According to r2SCAN with HSE06 band edges, a substitutional phosphorus impurity at the sulfur site in Y4N2S3 in Pnnm (4g site at (0.3, 0.8, 0), under growth conditions most favorable to the defect) has an energy of formation for net charge 0 with the electron chemical potential at the VBM of 1.88 eV and an energy of formation for net charge -1 with the electron chemical potential at the VBM of 2.52 eV.
At the r2SCAN+rVV10 with HSE06 band edges level, a germanium vacancy in Sr2GeSe4 in Ama2 (at the chemical potential limit most favorable to the defect) shows an energy of formation for net charge +2 with the electron chemical potential at the VBM of 0.14 eV, an energy of formation for net charge +1 with the electron chemical potential at the VBM of 1.16 eV, an energy of formation for net charge 0 with the electron chemical potential at the VBM of 2.39 eV, an energy of formation for net charge -1 with the electron chemical potential at the VBM of 4.50 eV, an energy of formation for net charge -2 with the electron chemical potential at the VBM of 6.35 eV and an energy of formation for net charge -3 with the electron chemical potential at the VBM of 8.08 eV.